orthorhombic PrRe2SiC (Cmcm, No. 63) by Meep, on r²SCAN => extinction ratio of the wire-grid polarizer at 365 nm 30.0 dB, optical transmittance of the wire grid at a wavelength of 365 nm 65 %